Calculated properties

* Ca2Pt7CuP3 (I-4m2): r²SCAN shear modulus 54.0 GPa, Young's modulus 146 GPa, Poisson ratio 0.35, density 12.3 g/cm³, hydrostatic bulk modulus 166 GPa, universal anisotropy index 0.02
* InAsTe3 (P21/c, monoclinic): r²SCAN shear modulus 10 GPa, Young's modulus 25 GPa